LDA run on Zn₂CdS₂Se in No. 36 finished: unit cell volume = 510.2 Å³, number of atoms in the cell = 24, volume per atom = 21.26 Å³
r2SCAN run on RbScSiO₄ in No. 11 finished: volume of the conventional unit cell (14 atoms) = 208.5 Å³, volume per atom = 14.89 Å³
r2SCAN run on Nb₄Re₃Ge in No. 229 finished: unit cell volume = 260.5 Å³, number of atoms in the cell = 16
PBEsol run on Al₂TaBiO₈ in No. 3 finished: unit cell volume (12 atoms) = 125.3 Å³, volume per atom = 10.44 Å³
r2SCAN run on full-Heusler Co₂FeGa finished: volume of the unit cell (Z = 4) = 182.1 Å³
r2SCAN run on ScInGa₂S₆ in No. 44 finished: unit cell volume = 861.1 Å³, number of formula units Z = 4
PBEsol run on MgCuIn in F-43m finished: conventional cell volume (Z = 4) = 236.3 Å³
r2SCAN run on BiRu2O6 in P-31m finished: volume of the unit cell = 115.2 Å³, number of formula units Z = 1
PBEsol run on SnCd₃Se₂Te₂ in No. 12 finished: unit cell volume = 409.1 Å³, number of atoms in the cell = 16
r2SCAN run on GdOCl (gadolinium oxychloride) in No. 129 finished: cell volume V (Z = 2) = 104.7 Å³, volume per atom = 17.45 Å³
r2SCAN run on YAgHgCd in F-43m finished: cell volume V (Z = 4) = 346.9 Å³
r2SCAN+rVV10 run on Mg₂Ag₃ in No. 139 finished: unit-cell volume (10 atoms) = 175.5 Å³, volume per atom = 17.55 Å³